Simulation summary

PtTiO4 (space group I41md) by r²SCAN with spin–orbit coupling (remark: The undoped crystal's own electrons and holes change the coefficient by 10 μV/K or more up to 10¹⁹ per cm³ at 900 K, and the second set's often at heavier doping and lower temperature too. Those values hang on the gap, and on giving electrons and holes the same relaxation time. r2SCAN usually makes a gap too narrow. HSE06 gives these bands a gap of 2.34 eV) => electrical conductivity per relaxation time σ/τ of the undoped material at 600 K 0.00041 ×10¹⁸ per Ω m s, electrical conductivity per relaxation time σ/τ of the undoped material at 900 K 0.020 ×10¹⁸ per Ω m s
ScAuGe (space group P63mc) by r²SCAN with spin–orbit coupling (remark: The undoped crystal's own electrons and holes change the coefficient by 10 μV/K or more up to 10²⁰ per cm³ at 300 K, up to 10²⁰ at 600 K and up to 10²⁰ at 900 K, and the second set's often at heavier doping and lower temperature too. Those values, of which some even have their sign reversed, hang on the overlap, and on giving electrons and holes the same relaxation time. r2SCAN can close a real gap. HSE06 gives these bands no gap) => ratio of a-axis electrical conductivity to relaxation time at 300 K without doping 33 ×10¹⁸ per Ω m s, ratio of a-axis electrical conductivity to relaxation time at 600 K without doping 39 ×10¹⁸ per Ω m s, ratio of a-axis electrical conductivity to relaxation time at 900 K without doping 46 ×10¹⁸ per Ω m s, intrinsic c-axis conductivity normalised by the relaxation time τ at 300 K 13 ×10¹⁸ per Ω m s, intrinsic c-axis conductivity normalised by the relaxation time τ at 600 K 17 ×10¹⁸ per Ω m s, intrinsic c-axis conductivity normalised by the relaxation time τ at 900 K 22 ×10¹⁸ per Ω m s
BaNiC2 (space group Amm2) by HSE06 with spin–orbit coupling => electrical conductivity per relaxation time σ/τ of the undoped material at 600 K 0.0051 ×10¹⁸ per Ω m s, electrical conductivity per relaxation time σ/τ of the undoped material at 900 K 0.12 ×10¹⁸ per Ω m s
Na2AgAs (space group Cmcm) by HSE06 with spin–orbit coupling => ratio of a-axis electrical conductivity to relaxation time at 600 K without doping 3.2e-05 ×10¹⁸ per Ω m s, ratio of a-axis electrical conductivity to relaxation time at 900 K without doping 0.0030 ×10¹⁸ per Ω m s, intrinsic σ/τ along b at 600 K 1.9e-05 ×10¹⁸ per Ω m s, intrinsic σ/τ along b at 900 K 0.0026 ×10¹⁸ per Ω m s, intrinsic c-axis conductivity normalised by the relaxation time τ at 600 K 0.00011 ×10¹⁸ per Ω m s, intrinsic c-axis conductivity normalised by the relaxation time τ at 900 K 0.012 ×10¹⁸ per Ω m s